Computed values

Ba2Sr2Zn3 [R-3m, rhombohedral]
functional: r²SCAN
reflectance at 450 nm: 49 %
reflectance at 550 nm: 55 %
reflectance at 633 nm: 52 %
reflectance at 650 nm: 53 %

SnHgS2 [P3m1]
functional: mTASK
calculated minimum vertical band gap: 1.417 eV

BeMgP4Si2 [I-4, tetragonal], O_P, optimal growth conditions for forming the defect
functional: r²SCAN with HSE06 band edges
formation energy at the VBM for charge state +1: 0.92 eV
formation energy at the VBM for charge state 0: 2.14 eV
formation energy at the VBM for charge state -1: 3.49 eV

B2Rh2Y [Fddd, orthorhombic]
functional: r²SCAN
stiffness matrix element C44: 49.4 GPa
stiffness matrix element C55: 74.0 GPa
stiffness matrix element C66: 40.7 GPa

ordered Mg0.25Cd0.75Se0.25Te0.5S0.25 [Pm, monoclinic]
functional: r²SCAN
remark: without LO-TO splitting
highest optical phonon frequency at Γ: 332 1/cm

C2CuGaHf4 [P-6m2, hexagonal]
functional: r²SCAN
Hf 5d orbital occupancy per atom: 2.9
hafnium 5d band centre (filled states only, Fermi level at zero): -2.83 eV
Cu 3d orbital occupancy per atom: 9.6
copper 3d band centre (filled states only, Fermi level at zero): -3.38 eV
Ga 4s orbital occupancy per atom: 1.2
gallium 4s band centre (filled states only, Fermi level at zero): -5.93 eV

ClF4Pu2 [R-3m, rhombohedral]
functional: r²SCAN
net spin moment: 1.6 μ_B/atom

Cs4Au2AsP [Amm2]
functional: TM
volume: 34 Å³ per atom

B2CoHoNi2 (201) [Cmmm, orthorhombic], nonmagnetic calculation
functional: DFT-LDA
E_surf: 2.4 J m⁻²

BaCr2FeO8 [P-1, triclinic]
functional: r²SCAN+U
stiffness matrix element C45: 1.3 GPa
stiffness matrix element C46: 1.1 GPa
stiffness matrix element C56: 9.8 GPa

Ag5Mg2Sn [P4/mmm, tetragonal]
functional: r²SCAN
G-modulus: 23 GPa
elastic modulus (E): 62 GPa

AuIrPdZn3Zr3 [P-6, hexagonal]
functional: r²SCAN
Au 5d orbital occupancy per atom: 9.6
gold 5d band centre (filled states only, Fermi level at zero): -5.29 eV
Zn 3d orbital occupancy per atom: 9.9
zinc 3d band centre (filled states only, Fermi level at zero): -7.32 eV

P-6m2 WC(11-20) on I41md NbP(101)
functional: r²SCAN+rVV10
interface separation energy: 3.65 J m⁻²
minimum atom–atom distance between film and substrate: 1.78 Å
work function difference (WC minus NbP): 0.163 eV

SiZn3 [Cmmm, orthorhombic]
functional: r²SCAN
volume: 15 Å³ per atom

Sc6Au5In [Immm]
functional: r²SCAN
reflectance at 450 nm: 37 %
reflectance at 550 nm: 34 %
reflectance at 633 nm: 42 %
reflectance at 650 nm: 43 %

Fe5B2P [I4/mcm]
functional: r²SCAN
rms atomic displacement of iron per Cartesian direction at 0 K: 0.039 Å
rms atomic displacement of boron per Cartesian direction at 0 K: 0.056 Å
rms atomic displacement of phosphorus per Cartesian direction at 0 K: 0.044 Å

smithsonite (ZnCO3) [R-3c], Li on Zn's site
functional: r²SCAN with HSE06 band edges
remark: further charges may be stable
emission linewidth at 300 K for electron capture by the 0 charge state: 0.76 eV

GeLi2O4Rb2 [P-1, triclinic]
functional: r²SCAN shifted to the HSE06 gap
n(589 nm, E nearly ⊥ ac): 1.65
refractive index at 589 nm for light polarized at 7° to a: 1.67
refractive index (589 nm, 13° from c): 1.68

Ba5GaIn2 [Pbam, orthorhombic]
functional: r²SCAN
maximum spin moment within an atomic sphere: 0.23 Bohr magnetons
energy difference E_non-AM − EAM between the most stable non-altermagnetic and altermagnetic orders: -3.6 meV per magnetic atom

Hf2CrIn [P4/mmm]
functional: HSE
DOS near EF (about ±0.2 eV): 0.424 states/eV per atom
average electron speed at the Fermi level: 4.132 10⁵ m/s

GdO9Ta3 [C2/m, monoclinic]
functional: r²SCAN
phonon free energy at 50 K: 68 meV per atom
phonon free energy at 100 K: 67 meV per atom
phonon free energy at 200 K: 58 meV per atom
phonon free energy at 298 K: 41 meV per atom
phonon free energy at 600 K: -45 meV per atom
phonon free energy at 1000 K: -214 meV per atom

Mn3NbRu5 [R3, rhombohedral]
functional: r²SCAN
largest atomic magnetic moment: 3.64 Bohr magnetons
net magnetization: 0.32 T
unsigned degree of spin polarisation at EF: 10 %
E(lowest non-FM order) − E(FM): -144.6 meV per magnetic atom

AgCl4CsTl [Cmcm, orthorhombic]
functional: r²SCAN+rVV10
C_abs/V of a small sphere in water (400–700 nm): 6.9 μm²/μm³
C_abs/V of a small sphere in water (700–1350 nm): 22 μm²/μm³

monazite-type CaO4Se, 300 K
functional: r²SCAN
κph: 1.7 W/mK
lattice thermal conductivity κl in the absence of isotopic disorder: 1.7 W/mK
lattice thermal conductivity of a polycrystal with 100 nm grains: 1.5 W/mK
phonon thermal diffusivity: 0.71 mm²/s
heat capacity at constant volume (Cv): 2.34 MJ/(m³ K)
heat-capacity-weighted anharmonic linewidth-to-frequency ratio in percent: 3.7